AsGa<sub>3</sub>N<sub>4</sub> (R3m) was studied in DFT (PBEsol) (remark: without LO-TO splitting), where its ω<sub>max</sub>(Γ) equals 608 1/cm.